Compound & Symmetry & Functional & Cell volume per atom [A^3/atom] \\
\hline
monoclinic Li2SnO3 & C2/c, No. 15 & DFT-r2SCAN & 10 \\
tetragonal MnNi2Ir & P4/mmm, No. 123 & DFT-r2SCAN & 12 \\